DFT results

PBEsol+DMFT predicts that the (001) surface plane of Ti2Zr2N3 in C2/m (t_film = 5.1 Å) has a coefficient of the T-linear term in the electronic heat capacity of 17.983 mJ/(mol K²).

PBEsol+DMFT gives TaNiSi4 in R-3m a coefficient of the T-linear term in the electronic heat capacity of 7.248 mJ/(mol K²).

PBEsol+DMFT predicts that Co2V in Immm has a coefficient of the T-linear term in the electronic heat capacity of 17.091 mJ/(mol K²).

PBEsol+DMFT gives CsCl-type ruthenium monosilicide (RuSi) a coefficient of the T-linear term in the electronic heat capacity of 0.630 mJ/(mol K²).

PBEsol+DMFT predicts that TiHf4 in R-3m has a coefficient of the T-linear term in the electronic heat capacity of 28.075 mJ/(mol K²).

PBEsol+DMFT gives a (100) slab of Zn3Pt (~8 Å thick, outermost Pt replaced by Co) a coefficient of the T-linear term in the electronic heat capacity of 15.156 mJ/(mol K²).

PBEsol+DMFT gives Pd2ZrBaSb2 in P-3m1 (under biaxial strain of -3% in the (0001) plane) a coefficient of the T-linear term in the electronic heat capacity of 5.724 mJ/(mol K²).

PBEsol+DMFT gives PdNi5 in Cmmm a coefficient of the T-linear term in the electronic heat capacity of 149.16 mJ/(mol K²).

PBEsol+DMFT gives RhAu in I41/amd (on the lattice of RhPt) a coefficient of the T-linear term in the electronic heat capacity of 11.844 mJ/(mol K²).

PBEsol+DMFT predicts that BiInPd in P63mc has a coefficient of the T-linear term in the electronic heat capacity of 3.480 mJ/(mol K²).

PBEsol+DMFT gives VN2S6 in R3 a coefficient of the T-linear term in the electronic heat capacity of 12.735 mJ/(mol K²).

PBEsol+DMFT gives NiCoMnV in Pmmm a coefficient of the T-linear term in the electronic heat capacity of 30.892 mJ/(mol K²).